According to r²SCAN, CuFeCrSe4 [P4_122] has an elastic constant (C11) of 118 GPa, an elastic constant (C12) of 50.7 GPa, an elastic constant (C13) of 56.9 GPa, an elastic constant (C33) of 114 GPa, an elastic constant (C44) of 32.9 GPa and an elastic constant (C66) of 27.8 GPa.
According to r2SCAN+rVV10, Sn4SI6 [C2/m] has an elastic constant (C44) of 8.0 GPa, an elastic constant (C55) of 13.4 GPa, an elastic constant (C66) of 14.5 GPa, an elastic constant (C15) of 0.4 GPa, an elastic constant (C25) of 1.1 GPa and an elastic constant (C35) of 1.6 GPa.
According to r²SCAN, ScCoSi [Pnma] has an elastic constant (C44) of 114 GPa, an elastic constant (C55) of 97.4 GPa and an elastic constant (C66) of 106 GPa.
According to r2SCAN+rVV10, CdSnAs2 [P-4m2] has an elastic constant (C11) of 97.8 GPa, an elastic constant (C12) of 27.0 GPa, an elastic constant (C13) of 47.1 GPa, an elastic constant (C33) of 83.0 GPa, an elastic constant (C44) of 32.9 GPa and an elastic constant (C66) of 15.0 GPa.
According to r²SCAN, Ir2ZnAl8 [C2/m] has an elastic constant (C11) of 249 GPa, an elastic constant (C12) of 92.8 GPa, an elastic constant (C13) of 86.2 GPa, an elastic constant (C22) of 182 GPa, an elastic constant (C23) of 90.1 GPa and an elastic constant (C33) of 258 GPa.
At the r²SCAN level, La2Ru2Al [C2/c] shows an elastic constant (C11) of 140 GPa, an elastic constant (C12) of 59.8 GPa, an elastic constant (C13) of 82.9 GPa, an elastic constant (C22) of 85.4 GPa, an elastic constant (C23) of 73.9 GPa and an elastic constant (C33) of 164 GPa.
At the r²SCAN level, Zn2(HPO3)2·5H2O [P-1] shows an elastic constant (C24) of 0.4 GPa, an elastic constant (C25) of -4.3 GPa, an elastic constant (C26) of 1.3 GPa, an elastic constant (C34) of 3.2 GPa, an elastic constant (C35) of 1.4 GPa and an elastic constant (C36) of 4.9 GPa.
According to r²SCAN, AgMg(SeO3)2 [C2/m] has an elastic constant (C44) of 34.4 GPa, an elastic constant (C55) of 15.4 GPa, an elastic constant (C66) of 19.3 GPa, an elastic constant (C15) of -1.4 GPa, an elastic constant (C25) of 6.6 GPa and an elastic constant (C35) of 6.7 GPa.
At the r2SCAN+rVV10 level, C16H17NO4SZn [P2_1] shows an elastic constant (C11) of 27.0 GPa, an elastic constant (C12) of 9.6 GPa, an elastic constant (C13) of 6.3 GPa, an elastic constant (C22) of 22.9 GPa, an elastic constant (C23) of 7.7 GPa and an elastic constant (C33) of 17.5 GPa.
According to r2SCAN+rVV10, Ba3Mn2S6 [I4/mmm] has an elastic constant (C11) of 90.2 GPa, an elastic constant (C12) of 48.6 GPa, an elastic constant (C13) of 34.1 GPa, an elastic constant (C33) of 83.3 GPa, an elastic constant (C44) of 20.4 GPa and an elastic constant (C66) of 31.6 GPa.
According to r²SCAN, ScSi [Cmcm] has an elastic constant (C11) of 173 GPa, an elastic constant (C12) of 60.0 GPa, an elastic constant (C13) of 75.6 GPa, an elastic constant (C22) of 180 GPa, an elastic constant (C23) of 57.2 GPa and an elastic constant (C33) of 200 GPa.
According to r²SCAN, NbFeRhPt [Pmmm] has an elastic constant (C44) of 145 GPa, an elastic constant (C55) of 189 GPa and an elastic constant (C66) of 138 GPa.